DFT results

r2SCAN meta-GGA run on orthorhombic Cu₂Al intermetallic in Cmcm finished: electric field gradient V_zz at Al = -0.41 ×10²¹ V/m², asymmetry parameter of the electric field gradient at Al = 0.94, magnitude of C_Q(Al) = 1.46 MHz, highest nuclear quadrupole resonance frequency of aluminum = 0.389 MHz
optPBE-vdW run on tetragonal strontium copper telluride (SrCu₂Te₂) in I4/mmm (remark: without LO-TO splitting) finished: ω_max(Γ) = 133 cm^-1